Computed values

Formula & Symmetry & Functional & Bulk modulus B [GPa] \\
\hline
monoclinic Ba4Sr3MgSn4 & #6 & PET-OMat-S (machine-learned potential) & 24 \\
ZnMnP2O7 & P-1 & r2SCAN+U & 130 \\
orthorhombic Fe5Pt & #65 & r2SCAN meta-GGA & 195 \\
rhombohedral Zr2Nb2C3 & #166 & r2SCAN meta-GGA & 227 \\